Simulation summary

compound  symmetry  case  functional  result
Mg$_{2}$TiN$_{2}$  #164  spin-orbit: if heavy  r2SCAN with the coupling to phonons  Sommerfeld coefficient γ in r2SCAN, with any correction for spin-orbit coupling 5.30 mJ/(mol K²)
Ta$_{2}$CuGa$_{3}$  #194  -  Eliashberg theory (on r2SCAN's linear response, with PBEsol's spin-orbit correction)  Sommerfeld coefficient γ in r2SCAN, with any correction for spin-orbit coupling 2.29 mJ/(mol K²); superconducting temperature by anisotropic Eliashberg theory in r2SCAN, with any correction for spin-orbit coupling 0.0 K; electron-phonon coupling λ 0.14; superconducting temperature by isotropic Eliashberg theory in r2SCAN, with any correction for spin-orbit coupling 0.0 K; product of λ and the phonons' mean square energy in r2SCAN, with any correction for spin-orbit coupling 48 meV²; logarithmic mean energy of the phonons that couple 16.9 meV